When PtCuAl6 (space group P4/mmm) is calculated with DFT-PBEsol, the unit cell volume (Z = 1) is 118.4 Å³ and the volume per atom is 14.80 Å³.
We ran DFT-r2SCAN on ScGe$_{3}$ (space group P6$_{3}$/mmc, no. 194) and found that its unit cell volume is 147.2 Å³, its number of atoms in the cell is 8 and its volume per atom is 18.39 Å³.
We ran DFT-r2SCAN on Y$_{2}$MgB$_{4}$O$_{10}$ (space group P2$_{1}$/c, no. 14) and found that its unit cell volume (34 atoms) is 307.0 Å³.
We ran MACE-MPA-0 (machine-learned potential) on NbPt7 (space group P-1) and found that its unit cell volume (Z = 1) is 127.0 Å³ and its volume per atom is 15.88 Å³.
When ScVB$_{4}$ (space group P6/mmm, no. 191) is calculated with DFT-r2SCAN, the unit cell volume (6 atoms) is 52.62 Å³ and the volume per atom is 8.770 Å³.
When Ti$_{5}$Ge$_{2}$Si$_{3}$ (space group P2/m, no. 10) is calculated with MACE-MPA-0 (machine-learned potential), the unit cell volume is 148.2 Å³ and the number of formula units Z is 1.
When ScAlN2 (space group Pmc21) is calculated with rev-vdW-DF2 (remark: doubtful: it relaxed to a cell whose proportions differ from the given one's by over 8%), the unit cell volume is 97.59 Å³ and the number of formula units Z is 2.
We ran DFT-r2SCAN on Ca$_{2}$Mg$_{12}$In$_{7}$ (space group P$\bar{3}$, no. 147) and found that its unit cell volume is 503.8 Å³ and its number of formula units Z is 1.
When moissanite-6H (SiC) is calculated with PW91, the unit cell volume (12 atoms) is 127.7 Å³.
When ZnGaSe$_{2}$ (space group Pm, no. 6) is calculated with r2SCAN+rVV10, the unit cell volume is 1889 Å³ and the number of atoms in the cell is 80.
When CsPbGaCl6 (space group P312) is calculated with DFT-PBEsol, the unit cell volume (9 atoms) is 308.9 Å³.
We ran DFT-r2SCAN on Zr$_{3}$Fe$_{2}$Ge$_{4}$ (space group C2/m, no. 12) and found that its unit cell volume (Z = 2) is 302.4 Å³.
When RbCaNi4As4 (space group P4/mmm) is calculated with DFT-PBE, the unit cell volume is 192.6 Å³ and the number of atoms in the cell is 10.
When Fe$_{13}$CoIr$_{2}$ (space group P4/mmm, no. 123) is calculated with DFT-HSE06, the unit cell volume (Z = 1) is 200.7 Å³.
When AgGaSe$_{2}$O$_{8}$ (space group C2/m, no. 12) is calculated with DFT-PBEsol, the unit cell volume (Z = 2) is 322.8 Å³.
We ran DFT-r2SCAN on tellurite (TeO$_{2}$) and found that its unit cell volume is 385.7 Å³ and its number of formula units Z is 8.
When CsCl-type CsAu (space group Pm-3m) is calculated with PBE+D3(BJ), the unit cell volume (Z = 1) is 69.62 Å³ and the volume per atom is 34.81 Å³.
When HfZr$_{2}$ (space group Cmcm, no. 63) is calculated with DFT-r2SCAN, the unit cell volume is 277.3 Å³ and the number of atoms in the cell is 12.
When Pr$_{2}$Mn$_{17}$C$_{2}$ (space group C2/m, no. 12) is calculated with DFT-PBE, the unit cell volume is 538.9 Å³, the number of atoms in the cell is 42 and the volume per atom is 12.83 Å³.
When AgAsSe$_{2}$ (space group R$\bar{3}$m, no. 166) is calculated with DFT-PBE, the unit cell volume (hexagonal axes, 12 atoms) is 262.0 Å³.
When HgBr2 (space group Cmc21) is calculated with DFT (LDA) (remark: doubtful: it relaxed to a cell whose proportions differ from the given one's by over 8%), the unit cell volume (12 atoms) is 335.4 Å³.
We ran PBE+D3(BJ) on HfReS$_{2}$Se$_{2}$ (space group P3m1, no. 156) and found that its unit cell volume (12 atoms) is 247.4 Å³.
When GeClBr (space group C2/m, no. 12) is calculated with DFT (LDA), the unit cell volume is 306.8 Å³, the number of atoms in the cell is 12 and the volume per atom is 25.56 Å³.
We ran r2SCAN+rVV10 on Tl$_{2}$GeTe$_{5}$ (space group P4/mbm, no. 127) and found that its unit cell volume (Z = 4) is 1034 Å³.